DFT results

formula & symmetry & functional & volume of the unit cell [Å³] & number of formula units Z \\
\hline
sodium copper vanadium oxide NaCuV$_2$O$_6$ & I222 & PBEsol & 393.2 & 4 \\